Compound	Symmetry	System	Theory	Remark	Result
L-Mg2NF	-	N antisite on the F site (NF)	r2SCAN with HSE06 band edges	-	zero-phonon line energy E_ZPL for capture of a hole by the defect with charge -2 2.12 eV; E_rel (h⁺ capture at q = -2) 0.86 eV; average phonon energy ⟨ħω⟩ for hole trapping at a defect of charge -2 45 meV; lower limit of the Huang-Rhys parameter for hole capture at q = -2 19.3; classical activation energy for non-radiative capture of a hole by the defect with charge -2 0.46 eV; free-to-bound emission peak (radiative hole capture, initial q = -2) 1.26 eV
Ag2ZnSiSe4	I-4	P on Si's site	r2SCAN with HSE06 band edges	-	zero-phonon line energy E_ZPL for capture of a hole by the defect with charge 0 1.42 eV; E_rel (h⁺ capture at q = 0) 0.38 eV; average phonon energy ⟨ħω⟩ for hole trapping at a defect of charge 0 21 meV; lower limit of the Huang-Rhys parameter for hole capture at q = 0 17.8; classical activation energy for non-radiative capture of a hole by the defect with charge 0 0.71 eV; free-to-bound emission peak (radiative hole capture, initial q = 0) 1.04 eV
Al2(CN2)3	R-3c	N vacancy	r2SCAN with HSE06 band edges	further charges may be stable	zero-phonon line energy E_ZPL for capture of a hole by the defect with charge 0 3.19 eV; E_rel (h⁺ capture at q = 0) 1.38 eV; average phonon energy ⟨ħω⟩ for hole trapping at a defect of charge 0 115 meV; classical activation energy for non-radiative capture of a hole by the defect with charge 0 0.59 eV; free-to-bound emission peak (radiative hole capture, initial q = 0) 1.80 eV; PL band width W(300 K) for hole capture by the 0 state 0.95 eV
layered perovskite Ti2Ca3O7	-	native O interstitial (O_i)	r2SCAN with HSE06 band edges	-	zero-phonon line energy E_ZPL for capture of a hole by the defect with charge -2 2.44 eV; E_rel (h⁺ capture at q = -2) 1.18 eV; average phonon energy ⟨ħω⟩ for hole trapping at a defect of charge -2 48 meV; lower limit of the Huang-Rhys parameter for hole capture at q = -2 24.7; classical activation energy for non-radiative capture of a hole by the defect with charge -2 0.34 eV; free-to-bound emission peak (radiative hole capture, initial q = -2) 1.26 eV
defect chalcopyrite Al2CdTe4	-	Al vacancy defect (VAl), site 2b at 0 0 0.5	r2SCAN+rVV10 with HSE06 band edges	further charges may be stable	E_ZPL (electron capture, initial charge -2) 0.83 eV; relaxation energy E_rel (electron capture, initial charge -2) 0.24 eV; average phonon energy for electron capture in charge state -2 24 meV; Huang–Rhys factor (lower bound) for electron capture in the -2 charge state 10.0; classical ΔEb for nonradiative electron capture at charge -2 0.37 eV; emission maximum assuming radiative electron capture by a center of charge -2 0.59 eV
AgBaSeF	P4/nmm	interstitial H (H_i)	r2SCAN with HSE06 band edges	-	zero-phonon line energy E_ZPL for capture of a hole by the defect with charge -1 1.31 eV; E_rel (h⁺ capture at q = -1) 0.52 eV; average phonon energy ⟨ħω⟩ for hole trapping at a defect of charge -1 73 meV; free-to-bound emission peak (radiative hole capture, initial q = -1) 0.79 eV; PL band width W(300 K) for hole capture by the -1 state 0.49 eV
α-V2Mg2O7	P21/c	N on the O site (N_O), site 4e at 0.17 0.13 0.96	r2SCAN with HSE06 band edges	further charges may be stable	E_ZPL (electron capture, initial charge 0) 2.25 eV; relaxation energy E_rel (electron capture, initial charge 0) 0.81 eV; average phonon energy for electron capture in charge state 0 84 meV; Huang–Rhys factor (lower bound) for electron capture in the 0 charge state 9.6; classical ΔEb for nonradiative electron capture at charge 0 0.64 eV; emission maximum assuming radiative electron capture by a center of charge 0 1.44 eV
ZrKCsS3	C2/c	S vacancy defect (VS), site 4e at 0 0.79 0.25	r2SCAN+rVV10 with HSE06 band edges	further charges may be stable	zero-phonon line energy E_ZPL for capture of a hole by the defect with charge +1 1.67 eV; E_rel (h⁺ capture at q = +1) 0.68 eV; average phonon energy ⟨ħω⟩ for hole trapping at a defect of charge +1 29 meV; lower limit of the Huang-Rhys parameter for hole capture at q = +1 23.5; classical activation energy for non-radiative capture of a hole by the defect with charge +1 0.37 eV; free-to-bound emission peak (radiative hole capture, initial q = +1) 1.00 eV
Y2SrO4	Fd-3m	native O interstitial (O_i)	r2SCAN with HSE06 band edges	-	E_ZPL (electron capture, initial charge -1) 2.34 eV; relaxation energy E_rel (electron capture, initial charge -1) 1.54 eV; average phonon energy for electron capture in charge state -1 56 meV; Huang–Rhys factor (lower bound) for electron capture in the -1 charge state 27.7; classical ΔEb for nonradiative electron capture at charge -1 0.10 eV; emission maximum assuming radiative electron capture by a center of charge -1 0.79 eV
CsCdP3O9	Pnma	Li on Cd's site	r2SCAN with HSE06 band edges	further charges may be stable	E_ZPL (electron capture, initial charge 0) 4.47 eV; relaxation energy E_rel (electron capture, initial charge 0) 1.53 eV; average phonon energy for electron capture in charge state 0 94 meV; Huang–Rhys factor (lower bound) for electron capture in the 0 charge state 16.4; classical ΔEb for nonradiative electron capture at charge 0 1.42 eV; emission maximum assuming radiative electron capture by a center of charge 0 2.94 eV
ordered AlSb0.75As0.25	P-43m	As vacancy defect (VAs)	r2SCAN+rVV10 with HSE06 band edges	further charges may be stable	zero-phonon line energy E_ZPL for capture of a hole by the defect with charge 0 0.76 eV; E_rel (h⁺ capture at q = 0) 0.38 eV; average phonon energy ⟨ħω⟩ for hole trapping at a defect of charge 0 17 meV; lower limit of the Huang-Rhys parameter for hole capture at q = 0 21.8; classical activation energy for non-radiative capture of a hole by the defect with charge 0 0.09 eV; free-to-bound emission peak (radiative hole capture, initial q = 0) 0.37 eV
Al2SnB2O6F2	I41/amd	Sb on the Sn site (SbSn)	r2SCAN with HSE06 band edges	further charges may be stable	zero-phonon line energy E_ZPL for capture of a hole by the defect with charge 0 3.43 eV; E_rel (h⁺ capture at q = 0) 2.01 eV; average phonon energy ⟨ħω⟩ for hole trapping at a defect of charge 0 48 meV; lower limit of the Huang-Rhys parameter for hole capture at q = 0 42.3; classical activation energy for non-radiative capture of a hole by the defect with charge 0 0.25 eV; free-to-bound emission peak (radiative hole capture, initial q = 0) 1.42 eV
rock-salt YN	Fm-3m	native N interstitial (N_i)	r2SCAN with HSE06 band edges	-	zero-phonon line energy E_ZPL for capture of a hole by the defect with charge 0 0.64 eV; E_rel (h⁺ capture at q = 0) 0.32 eV; average phonon energy ⟨ħω⟩ for hole trapping at a defect of charge 0 115 meV; classical activation energy for non-radiative capture of a hole by the defect with charge 0 0.08 eV
Pb2ZrTiO6	R3m	interstitial Fe	hybrid DFT (HSE06)	further charges may be stable	E_ZPL (electron capture, initial charge +3) 1.99 eV; average phonon energy for electron capture in charge state +3 68 meV
Hf3Sr2O8	C2/m	Li on the Sr site (LiSr)	r2SCAN with HSE06 band edges	-	E_ZPL (electron capture, initial charge 0) 4.69 eV; relaxation energy E_rel (electron capture, initial charge 0) 1.38 eV; average phonon energy for electron capture in charge state 0 47 meV; Huang–Rhys factor (lower bound) for electron capture in the 0 charge state 29.5; classical ΔEb for nonradiative electron capture at charge 0 1.99 eV; emission maximum assuming radiative electron capture by a center of charge 0 3.31 eV
In2CaF8	C2/m	native F interstitial (F_i)	r2SCAN with HSE06 band edges	-	E_ZPL (electron capture, initial charge 0) 4.13 eV; relaxation energy E_rel (electron capture, initial charge 0) 2.56 eV; emission maximum assuming radiative electron capture by a center of charge 0 1.56 eV; emission FWHM at 300 K for electron capture in charge state 0 0.95 eV
InN3O9	Cc	Sn on the In site (SnIn)	r2SCAN with HSE06 band edges	-	zero-phonon line energy E_ZPL for capture of a hole by the defect with charge -1 2.71 eV; E_rel (h⁺ capture at q = -1) 1.41 eV; average phonon energy ⟨ħω⟩ for hole trapping at a defect of charge -1 54 meV; classical activation energy for non-radiative capture of a hole by the defect with charge -1 0.30 eV; free-to-bound emission peak (radiative hole capture, initial q = -1) 1.30 eV; PL band width W(300 K) for hole capture by the -1 state 0.74 eV
TiSrO3	R-3c	native O interstitial (O_i)	r2SCAN with HSE06 band edges	further charges may be stable; By its imaginary polar vibration the perfect crystal would distort at 0 K, and these numbers are for the undistorted form	zero-phonon line energy E_ZPL for capture of a hole by the defect with charge -2 1.81 eV; E_rel (h⁺ capture at q = -2) 1.24 eV; average phonon energy ⟨ħω⟩ for hole trapping at a defect of charge -2 42 meV; lower limit of the Huang-Rhys parameter for hole capture at q = -2 29.3; classical activation energy for non-radiative capture of a hole by the defect with charge -2 0.06 eV
RuTaAs	F-43m	C on the As site (CAs)	r2SCAN with HSE06 band edges	further charges may be stable	E_ZPL (electron capture, initial charge 0) 1.00 eV; relaxation energy E_rel (electron capture, initial charge 0) 0.30 eV; average phonon energy for electron capture in charge state 0 22 meV; Huang–Rhys factor (lower bound) for electron capture in the 0 charge state 13.8; classical ΔEb for nonradiative electron capture at charge 0 0.40 eV; emission maximum assuming radiative electron capture by a center of charge 0 0.70 eV
wolframite-type TaGaO4	-	W on the Ta site (WTa)	hybrid DFT (HSE06)	-	zero-phonon line energy E_ZPL for capture of a hole by the defect with charge 0 3.74 eV; E_rel (h⁺ capture at q = 0) 0.99 eV; average phonon energy ⟨ħω⟩ for hole trapping at a defect of charge 0 84 meV; lower limit of the Huang-Rhys parameter for hole capture at q = 0 11.7; classical activation energy for non-radiative capture of a hole by the defect with charge 0 1.92 eV; free-to-bound emission peak (radiative hole capture, initial q = 0) 2.75 eV
BeCd3Te4	P-43m	Te antisite on the Cd site (TeCd)	r2SCAN+rVV10 with HSE06 band edges	further charges may be stable	zero-phonon line energy E_ZPL for capture of a hole by the defect with charge -2 1.28 eV; E_rel (h⁺ capture at q = -2) 0.32 eV; average phonon energy ⟨ħω⟩ for hole trapping at a defect of charge -2 15 meV; classical activation energy for non-radiative capture of a hole by the defect with charge -2 0.73 eV; free-to-bound emission peak (radiative hole capture, initial q = -2) 0.96 eV; PL band width W(300 K) for hole capture by the -2 state 0.31 eV
Ga2TeSe2	I41md	Te vacancy defect (VTe)	r2SCAN+rVV10 with HSE06 band edges	further charges may be stable	zero-phonon line energy E_ZPL for capture of a hole by the defect with charge -1 1.45 eV; E_rel (h⁺ capture at q = -1) 0.45 eV; average phonon energy ⟨ħω⟩ for hole trapping at a defect of charge -1 17 meV; lower limit of the Huang-Rhys parameter for hole capture at q = -1 25.8; classical activation energy for non-radiative capture of a hole by the defect with charge -1 0.56 eV; free-to-bound emission peak (radiative hole capture, initial q = -1) 1.00 eV
BaSi2O2N2	Pbcn	C on N's site	r2SCAN with HSE06 band edges	-	zero-phonon line energy E_ZPL for capture of a hole by the defect with charge -1 2.27 eV; E_rel (h⁺ capture at q = -1) 1.12 eV; average phonon energy ⟨ħω⟩ for hole trapping at a defect of charge -1 77 meV; lower limit of the Huang-Rhys parameter for hole capture at q = -1 14.6; classical activation energy for non-radiative capture of a hole by the defect with charge -1 0.30 eV; free-to-bound emission peak (radiative hole capture, initial q = -1) 1.15 eV
Al2GaAs3	Cc	As antisite on the Ga site (AsGa)	r2SCAN with HSE06 band edges	-	E_ZPL (electron capture, initial charge +1) 1.09 eV; relaxation energy E_rel (electron capture, initial charge +1) 0.18 eV; average phonon energy for electron capture in charge state +1 31 meV; Huang–Rhys factor (lower bound) for electron capture in the +1 charge state 6.0; classical ΔEb for nonradiative electron capture at charge +1 1.11 eV; emission maximum assuming radiative electron capture by a center of charge +1 0.91 eV
ordered Hg0.25Cd0.75S	P-43m	S antisite on the Cd site (SCd)	r2SCAN+rVV10 with HSE06 band edges	further charges may be stable	E_ZPL (electron capture, initial charge +1) 0.88 eV; relaxation energy E_rel (electron capture, initial charge +1) 0.45 eV; average phonon energy for electron capture in charge state +1 22 meV; classical ΔEb for nonradiative electron capture at charge +1 0.11 eV; emission maximum assuming radiative electron capture by a center of charge +1 0.44 eV; emission FWHM at 300 K for electron capture in charge state +1 0.37 eV
DyNa3Cl6	P21/c	Mg on the Na site (MgNa), site 2a at 0 0 0	r2SCAN+rVV10 with HSE06 band edges	further charges may be stable	zero-phonon line energy E_ZPL for capture of a hole by the defect with charge 0 5.36 eV; E_rel (h⁺ capture at q = 0) 0.93 eV; average phonon energy ⟨ħω⟩ for hole trapping at a defect of charge 0 28 meV; lower limit of the Huang-Rhys parameter for hole capture at q = 0 32.7; classical activation energy for non-radiative capture of a hole by the defect with charge 0 5.31 eV; free-to-bound emission peak (radiative hole capture, initial q = 0) 4.43 eV
NASICON-type RbSn2P3O12	-	Ni on the Sn site (NiSn), site 6c at 0 0 0.15	r2SCAN with HSE06 band edges	further charges may be stable	zero-phonon line energy E_ZPL for capture of a hole by the defect with charge -2 2.97 eV; E_rel (h⁺ capture at q = -2) 0.71 eV; average phonon energy ⟨ħω⟩ for hole trapping at a defect of charge -2 101 meV; lower limit of the Huang-Rhys parameter for hole capture at q = -2 7.1; classical activation energy for non-radiative capture of a hole by the defect with charge -2 1.78 eV; free-to-bound emission peak (radiative hole capture, initial q = -2) 2.26 eV
double perovskite TaNdSr2O6	-	F on the O site (FO), site 4e at 0.18 0.04 0.27	r2SCAN with HSE06 band edges	further charges may be stable	zero-phonon line energy E_ZPL for capture of a hole by the defect with charge 0 4.84 eV; E_rel (h⁺ capture at q = 0) 1.02 eV; average phonon energy ⟨ħω⟩ for hole trapping at a defect of charge 0 76 meV; lower limit of the Huang-Rhys parameter for hole capture at q = 0 13.5; classical activation energy for non-radiative capture of a hole by the defect with charge 0 3.58 eV; free-to-bound emission peak (radiative hole capture, initial q = 0) 3.82 eV
fergusonite NbLaO4	-	Ce on the La site (CeLa)	r2SCAN with HSE06 band edges	-	zero-phonon line energy E_ZPL for capture of a hole by the defect with charge 0 2.80 eV; E_rel (h⁺ capture at q = 0) 0.70 eV; average phonon energy ⟨ħω⟩ for hole trapping at a defect of charge 0 72 meV; lower limit of the Huang-Rhys parameter for hole capture at q = 0 9.7; classical activation energy for non-radiative capture of a hole by the defect with charge 0 1.56 eV; free-to-bound emission peak (radiative hole capture, initial q = 0) 2.09 eV
Y3IrO6	R-3	F on O's site, site 18f at 0.04 0.21 0.4	r2SCAN with HSE06 band edges	-	E_ZPL (electron capture, initial charge 0) 1.97 eV; classical ΔEb for nonradiative electron capture at charge 0 0.03 eV
Sn2ZnMgAs4	I-4	O on the As site (OAs)	r2SCAN+rVV10 with HSE06 band edges	further charges may be stable	zero-phonon line energy E_ZPL for capture of a hole by the defect with charge -1 0.55 eV; E_rel (h⁺ capture at q = -1) 0.25 eV; average phonon energy ⟨ħω⟩ for hole trapping at a defect of charge -1 14 meV; lower limit of the Huang-Rhys parameter for hole capture at q = -1 17.1; classical activation energy for non-radiative capture of a hole by the defect with charge -1 0.09 eV; free-to-bound emission peak (radiative hole capture, initial q = -1) 0.30 eV
W2Sr3O9	C2/c	La on the Sr site (LaSr), site 4e at 0 0.24 0.25	r2SCAN with HSE06 band edges	further charges may be stable	zero-phonon line energy E_ZPL for capture of a hole by the defect with charge 0 3.71 eV; E_rel (h⁺ capture at q = 0) 0.84 eV; average phonon energy ⟨ħω⟩ for hole trapping at a defect of charge 0 78 meV; lower limit of the Huang-Rhys parameter for hole capture at q = 0 10.8; classical activation energy for non-radiative capture of a hole by the defect with charge 0 2.44 eV; free-to-bound emission peak (radiative hole capture, initial q = 0) 2.87 eV